According to PBEsol, KTmO2 (potassium thulium oxide) [R-3m] (remark: other calculations of this phase find no net moment) has a net magnetic moment per formula unit of 2.0 μB.

At the r2SCAN level, HfTi5C3 [C2/m] shows a net magnetic moment per formula unit of 0.00 μB.

According to PBE+U, CaB2CrO6 [R-3] (remark: another spin order may be lower) has a net magnetic moment per formula unit of 2.0 μB.

According to r²SCAN+rVV10, Hg2CdSeS2 [Cmc21] has a net magnetic moment per formula unit of 0.00 μB.

According to HSE06, BiNiO4 (bismuth nickel oxide) [I4_1md] has a net magnetic moment per formula unit of 1.00 μB.

According to r²SCAN+U, BaCr2O4 (barium chromium oxide) [Fd-3m] has a net magnetic moment per formula unit of 6.00 μB.

According to HSE06, PbSb2O6-type strontium metaantimonate [P-31m] has a net magnetic moment per formula unit of 0.00 μB.

At the r²SCAN+rVV10 level, RbBeP (rubidium beryllium phosphide) [Pnma] shows a net magnetic moment per formula unit of 0.00 μB.

At the r2SCAN level, the Co-In-Sn compound CoInSn2 [P2_1/m] (remark: the magnetic order is undecided) shows a net magnetic moment per formula unit of 0.90 μB.

According to r2SCAN, the Nb-Mo-Re-Al compound Nb3Mo2ReAl2 [C2] has a net magnetic moment per formula unit of 0.00 μB.

At the LDA level, manganese bismuthide (MnBi) [P6_3/mmc] shows a net magnetic moment per formula unit of 3.35 μB.

According to r2SCAN, the Zr-Ti-Nb compound ZrTiNb2 [Fm-3m] has a net magnetic moment per formula unit of 1.3 μB.

According to PBE, the Mn-Co-Pt compound Mn5Co4Pt [P4/mmm] (remark: another spin order may be lower) has a net magnetic moment per formula unit of 20.74 μB.

According to r2SCAN, Mn2Fe3Ge (manganese iron germanide) [P2/c] has a net magnetic moment per formula unit of 0.00 μB.

According to r²SCAN+rVV10, YbLu2Te4 [R-3m] has a net magnetic moment per formula unit of 0.00 μB.

At the r2SCAN level, CoPtO4 (cobalt platinum oxide) [Pmn2_1] (remark: the magnetic order is undecided) shows a net magnetic moment per formula unit of 1.00 μB.

According to r²SCAN+rVV10, Pb2HgI6 (lead mercury iodide) [P-1] has a net magnetic moment per formula unit of 0.00 μB.

At the r²SCAN+rVV10 level, Na2Ta3Ru8In2Sn5 [P4/mmm] shows a net magnetic moment per formula unit of 0.00 μB.

According to r2SCAN, BaOs4B4 (barium osmium boride) [P4_2/n] has a net magnetic moment per formula unit of 0.00 μB.

At the HSE06 level, Ag3Mn3VSe8 (silver manganese vanadium selenide) [R-3m] shows a net magnetic moment per formula unit of 13.00 μB.

At the r2SCAN level, TaV4W17SnAs [I4mm] (remark: the magnetic order is undecided) shows a net magnetic moment per formula unit of 0.28 μB.

At the r²SCAN+U+rVV10 level, K3Fe4Cl12 (potassium iron chloride) [P1] shows a net magnetic moment per formula unit of 1.00 μB.

At the PBE level, Ni2Cu9Ga2Sb (nickel copper gallium antimonide) [Amm2] shows a net magnetic moment per formula unit of 0.00 μB.

According to r²SCAN+rVV10, MnW7Se16 [P-6m2] (remark: the magnetic order is undecided) has a net magnetic moment per formula unit of 1.00 μB.

According to r2SCAN, SrHg3Bi [Cm] has a net magnetic moment per formula unit of 0.00 μB.

According to r2SCAN, LaAlSi (lanthanum aluminum silicide) [P-6m2] has a net magnetic moment per formula unit of 0.00 μB.

At the r2SCAN level, strontium lutetium oxide (SrLu2O4) [Fd-3m] shows a net magnetic moment per formula unit of 0.00 μB.

According to PBE, HfV2Ni9 [R-3m] (remark: another spin order may be lower) has a net magnetic moment per formula unit of 0.89 μB.

At the r2SCAN level, the Co-Pd-Pt compound Co2Pd2Pt [Cmcm] shows a net magnetic moment per formula unit of 5.27 μB.

At the HSE06+D3(BJ) level, NbMoS3Se [Cm] (remark: another spin order may be lower) shows a net magnetic moment per formula unit of 0.68 μB.

At the r²SCAN+U level, Fe2(O2)(P2O7) [C2/c] shows a net magnetic moment per formula unit of 0.00 μB.

At the r²SCAN+rVV10 level, caesium hydride (CsH) [P6/mmm] shows a net magnetic moment per formula unit of 0.00 μB.